compound, space group, system, functional, remark, result
monoclinic HfZrO4(001) [ferroelectric hafnia (100)] covered by Ba2OTe(001), -, -, r2SCAN+rVV10 with HSE06 band edges, -, valence band lineup (Ba2OTe measured from HfZrO4) 2.79 eV; conduction band lineup (Ba2OTe measured from HfZrO4) -0.52 eV
Rb2SrPbF6, "Fm-3m, no. 225", -, HSE06, -, calculated E_gap 5.86 eV
Ag2VO2(PO4), C2/m, -, r²SCAN, -, frequency of the most intense Raman mode 791 cm-1; integrated intensity of the strongest Raman line as a percentage of the total 29; scattering efficiency of the most intense Raman band 1500 ×10⁻⁹ per cm per sr; Raman efficiency (total) 5200 ×10⁻⁹ per cm per sr; average ion-clamped dielectric constant 4.59
Fe2CoNiPd4P4, I-42m, -, PBEsol, -, volume 12.3 Å³/atom
Cu3P2Se8, "P-3m1, no. 164", -, r2SCAN+rVV10, -, Bader volume averaged over Cu sites 12.2 Å³; Bader volume averaged over P sites 15.1 Å³; Bader volume averaged over Se sites 30.5 Å³
Fr2OsF6, "P-3m1, no. 164", -, r²SCAN, -, volume 20.0 Å³/atom
LiNbRuSi, "F-43m, no. 216", -, PBEsol, -, lowest zone-center optical phonon frequency (negative if imaginary) 237.5 cm-1
SrHfTeO6, "P-31c, no. 163", -, r²SCAN, -, Δa/a (%) per 1% ΔV/V 0.13; percentage change in lattice constant c for a volume change of 1% 0.73
Ag2GaAlTe4, "I-4, no. 82", -, r2SCAN+rVV10 and r2SCAN, -, stiffness matrix element C16 0.1 GPa
CaLa3GaSi3, Pmm2, -, r²SCAN, -, Ga NQCC (absolute value) 17.4 MHz; max. NQR freq. (Ga) 8.68 MHz
Sc(HPO4)(H2PO4)·H2O, "P21/c, no. 14", -, r²SCAN, -, Bader volume averaged over Sc sites 8.4 Å³; Bader volume averaged over H sites 1.9 Å³; Bader volume averaged over P sites 2.8 Å³; Bader volume averaged over O sites 16.8 Å³
C40 molybdenum disilicide, -, "Sb-on-Si substitution (Sb_{Si}), at the chemical potential limit most favorable to the defect", r2SCAN with HSE06 band edges, further charges may be stable, defect formation energy with E_F halfway between the VBM and CBM 2.51 eV